Computed values

[DFT (r2SCAN)] tetragonal ZnHgMg2S4 in I-4, #82: cell volume V = 360.6 Å³, number of atoms in the cell = 16
[PBE+D3(BJ)] monoclinic BiSbSe2Te in C2/m, #12: conventional cell volume = 579.2 Å³, number of formula units Z = 4
[WC] rhombohedral Ag3Si2 in R-3m, #166: conventional cell volume (hexagonal axes) = 241.6 Å³, number of atoms in the cell = 15
[PET-MAD-S 1.6+D3(BJ) (machine-learned potential)] monoclinic ZrCl4 in P2/c, #13: unit cell volume (Z = 2) = 273.7 Å³
[MACE-MPA-0 (machine-learned potential)] TaNb6Au in Pm-3: unit cell volume = 145.9 Å³, number of atoms in the cell = 8, volume per atom = 18.23 Å³
[DFT (r2SCAN)] tetragonal SrCa4O5 in I4/m, #87: cell volume (20 atoms) = 289.6 Å³
[SevenNet-l3i5 (machine-learned potential)] rhombohedral Cu3Co4 in R-3m, #166: volume of the conventional unit cell (hexagonal axes) = 238.8 Å³, number of atoms in the cell = 21
[DFT (r2SCAN)] trigonal NaK3TeSeO8 in P3m1, #156: conventional cell volume (Z = 1) = 232.4 Å³